DFT results

Crystal	Space group	Method	Remark	Result
orthorhombic LaAuS₂	Pnnm	SevenNet-l3i5 (machine-learned potential)	-	unit cell volume (8 atoms) 210.1 Å³
CuPt-ordered GaP₀.₅As₀.₅	R3m	r2SCAN	-	conventional cell volume (hexagonal axes, 12 atoms) 257.4 Å³; volume per atom 21.45 Å³
monoclinic Cs₅F₄Cl	C2/m	PET-MAD-S 1.6 (machine-learned potential)	-	unit-cell volume (20 atoms) 597.8 Å³
rhombohedral Co₄Pd	R3̄m	PBEsol	-	volume of the conventional unit cell (hexagonal axes, Z = 3) 171.3 Å³
cubic perovskite SrNbO3	Pm-3m	PET-OMat-S (machine-learned potential)	-	unit cell volume (Z = 1) 68.38 Å³
tetragonal Mg₂Ni₄GaSn	P4/mmm	r2SCAN	-	volume of the unit cell (Z = 1) 107.3 Å³
KCaBr2I	Pmma	PBE	-	volume of the unit cell (Z = 2) 406.6 Å³
Zr2TiNiSi4	Pm	PET-OMat-S (machine-learned potential)	-	volume of the unit cell (Z = 1) 125.0 Å³
Ge3NO4F3	R3	r2SCAN+rVV10	-	cell volume V (hexagonal axes, Z = 3) 514.9 Å³
CuTe	P-3m1	r2SCAN	-	cell volume V (Z = 6) 296.4 Å³
BiSbSSe2	P2/m	HSE06+D3(BJ)	-	volume of the conventional unit cell 254.8 Å³; number of formula units Z 2
MgCdZn2O4	Pm	PW91	-	conventional cell volume 105.9 Å³; number of formula units Z 1
MgAlGaSnAs4	I-4	PBEsol	-	volume of the unit cell 400.0 Å³; number of atoms in the cell 16; volume per atom 25.00 Å³
orthorhombic ordered Cd₀.₅Hg₀.₅O	Pmmn	BEEF-vdW	-	volume of the unit cell 117.5 Å³; number of atoms in the cell 8
monoclinic AlPSeS₂	C2/m	r2SCAN+D3(BJ)	-	cell volume 476.1 Å³; number of atoms in the cell 20
trigonal BaMoPO₆	P3̄1c	PET-OMat-S (machine-learned potential)	-	conventional cell volume (Z = 2) 254.8 Å³; volume per atom 14.15 Å³
CaF2-type NiSi₂	-	BLYP	-	cell volume V 171.3 Å³; number of formula units Z 4; volume per atom 14.28 Å³
YB6	Pm-3m	HSE06	-	volume of the conventional unit cell (7 atoms) 68.04 Å³
high-pressure clinoenstatite (MgSiO3)	C2/c	rigid-ion Morse (force field)	-	unit cell volume 441.7 Å³; number of formula units Z 8; volume per atom 11.04 Å³
michenerite (PdBiTe)	-	r2SCAN	-	volume of the unit cell 304.2 Å³; number of atoms in the cell 12; volume per atom 25.35 Å³
SnSi5C6	R3	GFN1-xTB (tight binding)	-	unit cell volume (hexagonal axes, 36 atoms) 416.7 Å³
Y6Ga2Al	P-62m	PBEsol	-	unit-cell volume (Z = 1) 232.3 Å³
trigonal K₃NaPb₈	P3m1	PET-OMat-S (machine-learned potential)	-	unit cell volume 430.2 Å³; number of formula units Z 1; volume per atom 35.85 Å³
Ti₂GaN MAX phase	-	rVV10	-	volume of the unit cell 106.2 Å³; number of atoms in the cell 8; volume per atom 13.28 Å³
monoclinic TiVC	Cm	LAK	-	conventional cell volume (18 atoms) 219.4 Å³
orthorhombic InLuO₃	Cmcm	MACE-MPA-0 (machine-learned potential)	-	conventional cell volume 245.8 Å³; number of atoms in the cell 20; volume per atom 12.29 Å³
trigonal ordered Mg₀.₅Zn₀.₅Se	P3m1	PBEsol	-	unit cell volume 97.12 Å³; number of atoms in the cell 4
monoclinic AgCrP₂S₆	P2/c	r2SCAN	-	unit-cell volume (20 atoms) 428.2 Å³; volume per atom 21.41 Å³
tetragonal Cr₈B₃C	P422	PBEsol	-	conventional cell volume (Z = 1) 107.9 Å³; volume per atom 8.996 Å³
monoclinic Li₂Co(CO₃)₂	P2₁/c	r2SCAN+U	-	cell volume (22 atoms) 212.5 Å³
SrMgCu2As2	P-3m1	HSE06	-	cell volume V (Z = 1) 115.5 Å³
Pu2TaRh9	P-3m1	r2SCAN	doubtful: a missing or small moment may come from starting with too little spin, or none	conventional cell volume 182.7 Å³; number of atoms in the cell 12